Calculations on KCeP4O12 [P21] with r2SCAN+U yield a cell volume per atom of 14.0 Å3/atom.
Calculations on tetragonal LaAu2GaAl [I-4m2] with r²SCAN yield a cell volume per atom of 21.0 Å3/atom.